SrLaIr4 [F-43m] | DFT-r2SCAN | energy above the hull (EAH): 17 meV atom⁻¹ | cohesive energy Ec: 6.27 eV/atom | D(EF): 1.05 per eV per atom | bare linear specific-heat coefficient γb: 14.82 mJ/(mol K²) | volumetric mass density: 14.47 g cm⁻³ | DFT+SOC formation energy: -0.563 eV/atom
triclinic tungsten molybdenum oxide (WMoO5) [P-1, no. 2] | PET-OMat, harmonic, at constant volume, on a structure that the potential relaxed and DFT didn't | MLIP harmonic CV(298 K): 131.6 J/(mol K)
monoclinic strontium nickel arsenide (Sr2NiAs2) [C2/m, no. 12] | DFT-r2SCAN | energy above the hull (EAH): 54 meV atom⁻¹ | cohesive energy Ec: 3.80 eV/atom | D(EF): 0.50 per eV per atom | bare linear specific-heat coefficient γb: 5.90 mJ/(mol K²) | volumetric mass density: 5.21 g cm⁻³
monoclinic lanthanum palladium germanide (La2Pd6Ge) [C2/m, no. 12] | DFT-r2SCAN | energy above the hull (EAH): 40 meV atom⁻¹ | cohesive energy Ec: 4.85 eV/atom | D(EF): 0.55 per eV per atom | bare linear specific-heat coefficient γb: 11.70 mJ/(mol K²) | volumetric mass density: 9.59 g cm⁻³
monoclinic Ti2Ge2O7 [C2/m, no. 12] | PBEsol+DMFT | γ: 34.19 mJ/(mol K²)
Ti3VSe3Te5 [P3m1] | PBEsol+DMFT | γ: 25.38 mJ/(mol K²)
Hf2PdZnGe2 [Pmc21] | DFT-r2SCAN | energy above the hull (EAH): 62 meV atom⁻¹ | cohesive energy Ec: 4.96 eV/atom | D(EF): 0.59 per eV per atom | bare linear specific-heat coefficient γb: 8.40 mJ/(mol K²) | volumetric mass density: 11.15 g cm⁻³ | DFT+SOC formation energy: -0.614 eV/atom
monoclinic intermetallic CoNiAl5 [Cm, no. 8] | PBEsol+DMFT | γ: 13.125 mJ/(mol K²)
BaMgNi5P2 [P4/mmm], -0.5% uniaxial strain along [110] | PBEsol+DMFT | γ: 19.071 mJ/(mol K²)
Sc3Mg12Ag [P4/mmm] | DFT-r2SCAN | energy above the hull (EAH): 18 meV atom⁻¹ | cohesive energy Ec: 2.26 eV/atom | D(EF): 0.55 per eV per atom | bare linear specific-heat coefficient γb: 20.6 mJ/(mol K²) | volumetric mass density: 2.50 g cm⁻³
triclinic intermetallic Ni3RuPt [P-1, no. 2] | DFT-r2SCAN | energy above the hull (EAH): 104 meV atom⁻¹ | cohesive energy Ec: 5.16 eV/atom | D(EF): 1.22 per eV per atom | bare linear specific-heat coefficient γb: 14.40 mJ/(mol K²) | volumetric mass density: 12.76 g cm⁻³ | DFT+SOC formation energy: 0.031 eV/atom
triclinic HgAsF4 [P-1, no. 2] | r2SCAN+rVV10, harmonic | edge wavenumber ratio ν_high/ν_low for the first gap in the r2SCAN lattice vibration spectrum (1 in the absence of a gap): 1.07 | r2SCAN zero-point vibrational energy: 44.4 meV atom⁻¹ | vibrational entropy S_vib at 298 K (r2SCAN): 195.6 J/(mol K)
trigonal nickel selenide (NiSe) [P-3m1, no. 164], 2D form, 4 layers thick | PBEsol+DMFT | γ: 5.588 mJ/(mol K²)
tetragonal niobium telluride (NbTe4) [P4/mcc, no. 124] | PBEsol+DMFT | γ: 3.170 mJ/(mol K²)
L11 PtCu | DFT-r2SCAN | electron–phonon coupling constant λ: 0.16 | relative contribution of the three lowest phonon branches to λ: 64 % | superconducting transition temperature: 0.00 K | Tc (anisotropic): 0.00 K | phonon-enhanced Sommerfeld coefficient: 2.0 mJ/(K² mol of formula units) | D(EF) including both spins: 0.37 per eV per atom [experiment: PtCu (Fm-3m): Sommerfeld coefficient 1.65 mJ/(mol K²) (disordered)]
cubic iron aluminum boride (Fe21Al2B6) [Fm-3m, no. 225] | DFT-r2SCAN | energy above the hull (EAH): 44 meV atom⁻¹ | cohesive energy Ec: 5.07 eV/atom | D(EF): 0.60 per eV per atom | bare linear specific-heat coefficient γb: 40.9 mJ/(mol K²) | volumetric mass density: 7.05 g cm⁻³